{"formula": "NbSe2Cl2", "sg": "P-1", "xc": "r2SCAN+rVV10", "isochoric specific heat at 298 K [J/(g K)]": 0.357}